Simulation summary

crystal & space group & system & functional & remark & magnetic moment [μ_B/atom] \\
\hline
orthorhombic DyIrSb & Pnma & - & DFT-PBE & 4f moments left out & 0.0 \\
CrVO4-type indium phosphate & - & - & optB86b-vdW & - & 0.0 \\
hexagonal Li4FePt5 & P-6m2 & - & DFT-r2SCAN & the magnetic order is undecided & 0.0 \\
cubic NaYIn2F6 & Fm-3m & - & DFT-r2SCAN & - & 0.0 \\
(10-10) rhombohedral CoPd surface & R-3m & 4.6 Å slab & DFT-PBE & - & 1.1 \\
cubic Pt2Pb & Fd-3m & - & r2SCAN+rVV10 & - & 0.0 \\
CrFeAs & Pnma & - & DFT-r2SCAN & - & 0.3 \\
HfIr3 & Pm-3m & - & DFT-r2SCAN & - & 0.0 \\
Au3Cd & I4/mmm & - & DFT-r2SCAN & - & 0.0 \\
tetragonal BaOs2P2 & I4/mmm & - & DFT-PBE & - & 0.0 \\
rhombohedral Lu3(BO3)(CO3)3 & R3c & - & DFT-r2SCAN & - & 0.0 \\
rhombohedral SrPd2Ga & R-3m & - & DFT-r2SCAN & - & 0.0 \\
tetragonal NaMg3In4 & P4/mmm & - & DFT-r2SCAN & - & 0.0 \\
hexagonal RbVI3 & P6_3/mmc & - & r2SCAN+U & - & 0.0 \\
Cs2Hg3I6Br2 & Cm & - & DFT-r2SCAN & - & 0.0 \\
monoclinic La2CoTcO6 & P2_1/c & - & r2SCAN+U & - & 0.0 \\
(001) monoclinic chromium(II) fluoride surface & P2_1/c & 9.4 Å slab & DFT-PBE & - & 1.3 \\
Li2InPb2 & I4/mmm & - & DFT-r2SCAN & - & 0.0 \\
SrNiSn2 & Cmcm & - & DFT-r2SCAN & - & 0.0 \\
hexagonal Cs2CdGe & P-6m2 & - & DFT-r2SCAN & - & 0.1 \\
orthorhombic SnI2Cl6 & Imm2 & - & rev-vdW-DF2 & - & 0.0 \\
ZrNBr & R-3m & - & r2SCAN+rVV10 & - & 0.0 \\
hexagonal LuAuH & P-6m2 & - & DFT-r2SCAN & - & 0.0 \\
RhSb & P63/mmc & - & r2SCAN+rVV10 & - & 0.0 \\
Ba3GaS4Cl & I4/mcm & - & DFT-r2SCAN & - & 0.0 \\
Pb3MgI8 & R-3m & - & optB86b-vdW & - & 0.0 \\
orthorhombic Be(OH)F & Pmn2_1 & - & DFT-HSE06 & - & 0.0 \\
monoclinic thallium metaborate & P2_1 & - & DFT-r2SCAN & - & 0.0 \\
huntite-type HoGa3(BO3)4 & - & - & DFT-r2SCAN & 4f moments left out & 0.0 \\
orthorhombic ordered W0.5Mo0.5S2 & Pmm2 & - & r2SCAN+D4 & - & 0.0 \\
rhombohedral LiCo3Fe3Si3Ge & R3m & - & DFT-PBE & - & 0.5 \\
orthorhombic TaCO4 & Cmmm & - & r2SCAN+rVV10 & - & 0.0 \\